Calculated properties

crystal; symmetry; case; measured; functional; remark; result
IrF3; R-3c; -; -; PBE; -; "calculated density 8.05 g/cm3; decomposition energy ΔEd (compound minus competing phases) 48 meV/atom; E_coh 3.97 eV atom⁻¹"
Ga2In2RbP2; Immm; -; -; PBEsol; -; "calculated density 4.53 g/cm3; DOS at EF 0.29 per eV per atom"
OsBaO3; Pm-3m; -; -; r2SCAN; -; "minimum plasma energy over polarizations 4.08 eV; fraction of incident solar radiation absorbed by a flat surface 56 %; T_vis (20 nm film) 86 %"
Mn2O3; C2/c; double counting: following, kelvin: 600; Mn2O3 (ζ, perovskite, P-1): band gap = 0.45 eV (direct); PBEsol+DMFT at 600 K, paramagnetic; -; "paramagnetic DFT+DMFT gap 1.2 eV; largest PM-state long-lived site magnetic moment along one axis calculated with DMFT 3.9 μB; maximum instantaneous local moment along a single axis (DMFT) 3.97 μB"
hexagonal close-packed Al; -; (10-10) face, 9.8 Å slab; Al (Fm-3m): mean surface energy = 0.98 J/m² (solid-vapor surface); PW91; doubtful: it includes the strain energy of another functional's geometry; surface energy σ 0.76 J m-2
Sn4V6Gd; R-3m; -; -; r2SCAN; -; "calculated density 7.78 g/cm3; E_coh 4.35 eV atom⁻¹; DOS at EF 0.49 per eV per atom"
Cu4ZrCa2; R-3m; -; -; r2SCAN; -; atomic volume 22.1 Å³/atom
ScSrLiF6; P321; -; -; r2SCAN; -; electronic dielectric permittivity εel (r2SCAN meta-GGA) 2.13
wurtzite AlAs; P63mc; -; AlAs (zincblende, F-43m): bulk modulus = 77 GPa; PBEsol; -; bulk modulus B 72 GPa
Al2RhNi; P4/mmm; -; -; PBEsol; -; atomic volume 12.5 Å³/atom
ordered Mg0.5Zn0.5I2; P2/m; nanosheet, 1-layer-thick film; -; r²SCAN+D3(BJ); -; energy of cleavage 0.20 J m-2
ordered Zr0.5Ti0.5S; P-6m2; -; -; r2SCAN; -; "calculated density 5.14 g/cm3; decomposition energy ΔEd (compound minus competing phases) 21 meV/atom; E_coh 5.80 eV atom⁻¹; DOS at EF 0.10 per eV per atom"